First-principles data

r²SCAN+rVV10 with HSE06 band edges gives P on Sb's site in Sr2ZnSbP in P21/m (in the growth that favours it most) a formation energy for E_F in the middle of the band gap of 0.48 eV. r²SCAN with HSE06 band edges gives Ga on the Ca site in Ca3Ga2P4 in C2/c (Wyckoff 4e, fractional coordinates (0, 0.1, 0.25), defect formation energy minimized over allowed chemical potentials) (remark: further charges may be stable) a formation energy for E_F in the middle of the band gap of 1.66 eV. r²SCAN with HSE06 band edges gives a F-on-Se substitution in silver hexaselenohypodiphosphate in P212121 (4a site (0.24, 0.2, 0.79), most favorable growth conditions for the defect) a formation energy for E_F in the middle of the band gap of 1.27 eV. r²SCAN with HSE06 band edges predicts that F on the O site in TmMoO4F in C2/m (Wyckoff position 4i (0.26, 0, 0.45), at the chemical potential limit that most favours the defect) (remark: further charges may be stable) has a formation energy for E_F in the middle of the band gap of 0.55 eV. r²SCAN with HSE06 band edges predicts that Cd on the Hg site in Mg2HgCdS4 in I-42m (growth conditions giving the lowest defect formation energy) has a formation energy for E_F in the middle of the band gap of -0.08 eV. r²SCAN+rVV10 with HSE06 band edges predicts that a Cu vacancy defect in Cu2SiTe3 in Cc (4a site (0.01, 0.25, 0.5), most favorable growth conditions for the defect) has a formation energy for E_F in the middle of the band gap of -0.16 eV. r²SCAN with HSE06 band edges gives Be on Ga's site in zinc-blende GaAs in F-43m (in the growth that favours it most) a formation energy for E_F in the middle of the band gap of -0.20 eV. r²SCAN with HSE06 band edges gives an interstitial H atom in tricalcium aluminate in I4/mmm (growth conditions giving the lowest defect formation energy) a formation energy for E_F in the middle of the band gap of 0.90 eV. r²SCAN with HSE06 band edges gives a F-on-O substitution in ordered Mg0.75Zn0.25O in Cm (2a site (0.3, 0, 0.3), most favorable growth conditions for the defect) (remark: further charges may be stable) a formation energy for E_F in the middle of the band gap of -0.16 eV. r²SCAN with HSE06 band edges predicts that interstitial Ga in InGa3N4 in P3m1 (in equilibrium with the phases into which the crystal would decompose) (remark: further charges may be stable) has a formation energy for E_F in the middle of the band gap of 4.68 eV. r²SCAN+rVV10 with HSE06 band edges predicts that interstitial H in Bi2WO4(TeO3)2 in C2/c (in the growth that favours it most) (remark: further charges may be stable) has a formation energy for E_F in the middle of the band gap of 0.46 eV. r²SCAN with HSE06 band edges gives a F-on-S substitution in AuGaS2 in Cc (4a site (0.17, 0.38, 0.18), most favorable growth conditions for the defect) (remark: further charges may be stable) a formation energy for E_F in the middle of the band gap of 1.84 eV. r²SCAN+rVV10 with HSE06 band edges predicts that a Li-on-Cd substitution in wurtzite cadmium selenide (growth conditions giving the lowest defect formation energy) has a formation energy for E_F in the middle of the band gap of 0.37 eV. r²SCAN with HSE06 band edges gives a S vacancy defect in ordered GeSe0.75S0.25 in Pmn21 (growth conditions giving the lowest defect formation energy) (remark: further charges may be stable; By its imaginary polar vibration the perfect crystal would distort at 0 K, and these numbers are for the undistorted form) a formation energy for E_F in the middle of the band gap of 0.83 eV. r²SCAN with HSE06 band edges gives an Al-on-Si substitution in Na5Pr4Si4O16F in I-4 (growth conditions giving the lowest defect formation energy) a formation energy for E_F in the middle of the band gap of 0.13 eV. r²SCAN with HSE06 band edges gives a N-on-O substitution in Ag2MgGeO4 in I-4 (assuming phase equilibrium with the bulk decomposition products) a formation energy for E_F in the middle of the band gap of 4.78 eV.